Calculated properties

formula, symmetry, theory, result
SrMoO₄, Cmcm, r2SCAN, magnitude of the Mo quadrupole coupling constant 1.79 MHz; highest zero-field quadrupole resonance frequency of the Mo nuclei 0.533 MHz
CaLaON, R3m, r2SCAN, magnitude of the La quadrupole coupling constant 16.7 MHz; highest zero-field quadrupole resonance frequency of the La nuclei 3.58 MHz; electric field gradient Vzz at O -0.81 ×10²¹ V/m²; ηQ(O) 0.00; magnitude of the O quadrupole coupling constant 0.502 MHz; highest zero-field quadrupole resonance frequency of the O nuclei 0.151 MHz
Pd₅In₂Ge, Pbam, r2SCAN, magnitude of the Ge quadrupole coupling constant 36.9 MHz; highest zero-field quadrupole resonance frequency of the Ge nuclei 6.08 MHz
Ba₄Bi₃ZnO₁₂, Im-3m, r2SCAN, magnitude of the Bi quadrupole coupling constant 249 MHz; highest zero-field quadrupole resonance frequency of the Bi nuclei 41.4 MHz; electric field gradient Vzz at Zn 0.00 ×10²¹ V/m²
CaNbAl₁₁, C2/m, r2SCAN, magnitude of the Nb quadrupole coupling constant 27.1 MHz; highest zero-field quadrupole resonance frequency of the Nb nuclei 4.48 MHz